First-principles data

[DFT-PBEsol] Co2Ga2Ge (space group P-3m1), +2% biaxial strain in the (0001) plane: volume = 14 Å³/atom